formula & space group & theory & total spin moment [μB per formula unit] \\
\hline
shandite Co3Sn2S2 & - & PBEsol & 0.94 \\
cubic Au3In8Pb & Pm-3m & r²SCAN & 0.00 \\